Calculated properties

| compound | symmetry | method | heat of formation [eV atom⁻¹] |
|---|---|---|---|
| Mg3Ir4Al | Im-3m | GGA-PBEsol | -0.40 |
| La₄PdZn | F4̄3m, no. 216 | r2SCAN meta-GGA | -0.37 |
| Fe₂As₃S | Pm, no. 6 | r2SCAN meta-GGA | -0.23 |
| WMo3Te4Se4 | P3m1 | r2SCAN+rVV10 | -0.44 |